First-principles data

We ran r²SCAN on Er(SeO3)F in P21/c (at 300 K) and found that its frequency ω at which the normalized cumulative κL of 100 nm grains reaches 50% is 57 cm-1 and its frequency ω at which the normalized cumulative κL of 100 nm grains reaches 90% is 212 cm-1.

We ran r2SCAN + SOC on n-type conduction in Ba2SnTe3 in C2/c, monoclinic and found that its thermopower at 300 K for a doping level of 1e+18 cm⁻³ is -536 μV/K, its thermopower at 300 K for a doping level of 1e+19 cm⁻³ is -339 μV/K, its thermopower at 300 K for a doping level of 1e+20 cm⁻³ is -154 μV/K and its thermopower at 300 K for a doping level of 1e+21 cm⁻³ is -47 μV/K.